Compound; Space group; Theory; Result
AlTa3(PO4)6; R3; r2SCAN; "refractive indices for light polarised (across c) 1.739; refractive indices for light polarised (along c) 1.709"
Sc6C2OS3; C2/m; r2SCAN; energy of formation -1.95 eV per atom